First-principles data

Calculations on CdZn₄Se₄Te (Cm) with DFT-PBEsol (remark: doubtful) yield a ⟨ε∞⟩ of 7.995 and a static refractive index n(0) averaged over directions of 2.828. With r2SCAN+rVV10, we obtain for Rb₂K₂HgAs₂ (R3̄m) a zz component of the Rb electric-field-gradient tensor in its principal axis system of 1.03 ×10²¹ V/m², a quadrupole asymmetry parameter for rubidium of 0.00, a magnitude of the Rb quadrupole coupling constant of 3.31 MHz, a position of the highest-frequency peak in the rubidium NQR spectrum of 1.66 MHz, a zz component of the K electric-field-gradient tensor in its principal axis system of 2.92 ×10²¹ V/m² and a quadrupole asymmetry parameter for potassium of 0.00.